Calculated properties

monoclinic SrCo2O4 (P21/m, no. 11) by r2SCAN+U => average on-site IFC (Sr) 155 N/m, average on-site IFC (Co) 465 N/m, average on-site IFC (O) 246 N/m
tetragonal Ag2HgGeTe4 (I-4, no. 82) by r2SCAN+rVV10 => average on-site IFC (Ag) 53 N/m, average on-site IFC (Hg) 64 N/m, average on-site IFC (Ge) 148 N/m, average on-site IFC (Te) 109 N/m